First-principles data

At the PBEsol level, CaMg2As2 [P-3m1, trigonal] shows a wavenumber of the lowest-lying optical phonon at the Brillouin zone centre (negative if imaginary) of 110.5 cm^-1, an average lattice thermal conductivity at 300 K of 5.818 W m-1 K-1, a lattice thermal conductivity perpendicular to the c axis at 300 K of 6.068 W m-1 K-1, a κ_ph ∥ c at 300 K of 5.318 W m-1 K-1 and an average lattice thermal conductivity of the isotopically pure crystal at 300 K of 5.885 W m-1 K-1.
At the PBEsol level, SiSn [P6_3mc, hexagonal] (+1.5% biaxial strain in the (0001) plane) shows a wavenumber of the lowest-lying optical phonon at the Brillouin zone centre (negative if imaginary) of 46.03 cm^-1.